Crystal & Space group & Case & Theory & Remark & Result \\
\hline
orthorhombic Rb₂CuMnS₄ & Fddd & - & r²SCAN+rVV10 & - & number of 4p electrons per rubidium atom in filled states 6.0; occupied Rb 4p band center relative to the valence band maximum -11.01 eV; number of 3d electrons per copper atom in filled states 9.5; occupied Cu 3d band center relative to the valence band maximum -2.79 eV; number of 3d electrons per manganese atom in filled states 5.4; occupied Mn 3d band center relative to the valence band maximum -3.35 eV \\
tetragonal NaAgC₂ & P4/mmm & - & PET-MAD-S 1.6 (machine-learned potential) & - & GH 21.37 GPa; VRH-averaged elastic modulus E 54.80 GPa; elastic stiffness c11 40.97 GPa; elastic stiffness c12 17.69 GPa; elastic stiffness c13 4.93 GPa; elastic stiffness c33 367.2 GPa \\
monoclinic Mg₃HfTi₂N₆ & C2/m & - & r²SCAN & - & V/N 10.3 Å^3/atom \\
Sb4SeS2 & R-3m & - & Meep, on r²SCAN+rVV10 & - & ER of the wire-grid polarizer (WGP) at 193 nm 9.2 dB; WGP transmission T (λ = 193 nm) 24 % \\
CaAl2F8 & P21/m & - & GGA-PBEsol & - & net magnetic moment μ 0.00 μB per atom \\
trigonal Sc₃AsP₂ & P3̄m1 & - & r²SCAN & - & ε″ (interband, 0.5 eV) 3.0; ε″ (interband, 0.75 eV) 0.54; ε″ (interband, 1 eV) 5.2; ε″ (interband, 1.25 eV) 16; ε″ (interband, 1.5 eV) 15; ε″ (interband, 2 eV) 13 \\
monoclinic cadmium sulphite (CdSO₃) & P2₁/c & - & r²SCAN shifted to the HSE06 gap & - & E_onset (direct absorption, α = 1/μm) 5.26 eV; calculated optical absorption onset relative to Eg 0.34 eV; E_onset (direct absorption, α = 10/μm) 5.56 eV; direct optical absorption coefficient α at λ = 589 nm 0.00 per μm; ideal PCE at 0.5 μm absorber thickness (direct transitions only) 0.0 % \\
trigonal LiInRuH₆ & P312 & - & DD-PBE0 & - & calculated energy gap 3.29 eV \\
tetragonal Zr₅PtZn₄ & P4/mmm & - & r²SCAN & - & absorption cross section per unit volume of a small sphere in water from 400 to 700 nm 16 μm²/μm³; absorption cross section per unit volume of a small sphere in water from 700 to 1350 nm 4.8 μm²/μm³ \\
tetragonal Ti₆ZnAl & P4/mmm & - & r²SCAN & - & ε″ (interband, 3 eV) 17; ε″ (interband, 5 eV) 7.7 \\
cubic IrSbTe & P2₁3 & - & r²SCAN & - & electron Fröhlich coupling constant 0.319; polaronic binding energy of a conduction electron 7.7 meV; electron polaron effective mass 1.1 m_0; valence-band Fröhlich constant 0.177; stabilisation energy of the hole polaron 4.3 meV; hole effective mass including the polaron correction 0.30 m_0 \\
rhombohedral CdGe₂ & R3̄m & cell parameters taken from MgGe₂ & HSE & - & calculated energy gap 0.00 eV \\
monoclinic C₄H₅N₃O₄S & P2₁/c & - & r²SCAN+rVV10 shifted to the HSE06 gap & - & refractive index for 589 nm light polarised at an angle of 23° to the a-axis 1.55; refractive index nb at 589 nm 1.85; n(589 nm) at 17° from c 1.92 \\
CaAl2Ge2 & P-3m1 & - & r²SCAN & - & shear modulus G 47 GPa; tensile modulus 113 GPa \\
tetragonal AgCd₂GaSe₄ & I4̄2m & - & r²SCAN & without LO-TO splitting & highest phonon wavenumber at q = 0 (without LO–TO splitting) 238 cm^-1 \\
rhombohedral CdGa₄As₄Se & R3m & Va_Cd center, growth conditions giving the lowest defect formation energy & r²SCAN with HSE06 band edges & further charges may be stable & defect formation energy at the valence band maximum (q = -1) 1.54 eV; defect formation energy at the valence band maximum (q = -2) 2.00 eV \\